Crystal & Space group & Functional & Result \\
\hline
Y$_{2}$Mg$_{6}$Zr & P6/mmm & r2SCAN & reflectance (450 nm) 56 %; reflectance (550 nm) 64 %; reflectance (633 nm) 64 %; reflectance (650 nm) 64 % \\
Ca$_{3}$Pd$_{4}$Sn$_{2}$ & C2/m & r2SCAN & formation energy -0.77 eV per atom \\
BaPdCu & P$\bar{6}$m2 & r2SCAN & mean Bader basin volume (Ba) 27.0 Å³; mean Bader basin volume (Pd) 27.5 Å³; mean Bader basin volume (Cu) 20.7 Å³ \\
InPb$_{2}$ & I4/mmm & MACE-MPA-0 (machine-learned potential) & bulk modulus 36 GPa \\
Ca$_{2}$LaMgN & P4/mmm & r²SCAN+rVV10 & absorption of a small sphere in water (400 to 700 nm) 19 μm²/μm³; absorption of a small sphere in water (700 to 1350 nm) 12 μm²/μm³ \\
Zr3Se5 & P21 & r²SCAN+rVV10 & density 5.77 g/cm³; energy above competing phases -3 meV/atom; cohesive energy 5.52 eV/atom; states at Fermi level 0.38 per eV per atom \\
Rb$_{2}$In$_{4}$O$_{7}$ & P$\bar{3}$1m & HSE06 & theoretical least direct gap 3.06 eV; theoretical band gap with spin-orbit coupling 3.02 eV \\
CuBe$_{2}$GaSe$_{4}$ & I$\bar{4}$ & r²SCAN+rVV10 & volume 19.1 Å³ per atom \\